formula & symmetry & system & theory & result \\
\hline
monoclinic RbLiO₂ & C2/m & - & AFQMC on cohesion (against r2SCAN) & AFQMC correction to E_coh 0.01 eV per atom \\
Be2H3BO5 & P1 & sheet, 3 layers & r2SCAN+D3(BJ) & cleavage energy 3.23 J/m² \\
orthorhombic Ag₃Ga₂Sn & Cmcm & - & DFT-r2SCAN & distance between the nearest silver and gallium atoms 2.72 Å; NN Ag–Ag separation 2.78 Å; distance between the nearest silver and tin atoms 2.87 Å \\
orthorhombic VCr₂Ge & Ama2 & - & DFT-r2SCAN & net spin moment 0.08 μ_B/atom \\
Y4ScIn3 & R-3m & - & DFT-r2SCAN & product of resistivity and electron mean free path along the least favourable axis 57.2 ×10⁻¹⁶ Ω m² \\
CaPdZnSi2 & I-4m2 & - & DFT-r2SCAN & energy of the highest-frequency phonon mode 53 meV \\
tetragonal TiNbAs & P4/nmm & - & DFT-r2SCAN & ρ 7.109 g cm⁻³; average nearest-neighbour interatomic distance 2.586 Å; a 3.766 Å; lattice parameter c 7.104 Å; avg. NN distance at the Ti site (5 neighbors) 2.678 Å \\
amorphous Al–Si–La–O (17.8 at.% Al, 14.8 at.% Si, 4.4 at.% La and 63 at.% O) & - & - & a learned potential & mass density 3.084 g cm⁻³; total atom concentration 73.686 atoms/nm³; mean cation coordination number 4.509 \\